| Formula | Symmetry | Method | Remark | Result |
|---|---|---|---|---|
| Sb2TeSe2 | R3m | r²SCAN+rVV10 | - | net moment 0.00 μB/formula unit |
| Bi<sub>2</sub>O<sub>3</sub> | P-3m1, no. 164 | r²SCAN | - | net magnetic moment 0.00 μB/formula unit |
| RhCo | Fd-3m, no. 227 | PBEsol | another spin order may be lower | magnetic moment 2.14 μB per formula unit |
| BaMnN<sub>3</sub> | Pbcm, no. 57 | r²SCAN | - | net moment per formula unit 0.00 μB |
| Os2BeB2 | Immm | r²SCAN | - | total magnetic moment per formula unit 0.00 μB |
| L10 PdPt | P4/mmm, no. 123 | r²SCAN | - | total magnetic moment per formula unit 0.53 μB |
| BiSb | P4/mmm, no. 123 | r²SCAN+rVV10 | - | total spin moment per formula unit 0.00 μB |
| ZrMoGa<sub>3</sub> | Pmma, no. 51 | r²SCAN | - | magnetic moment 0.00 μB/formula unit |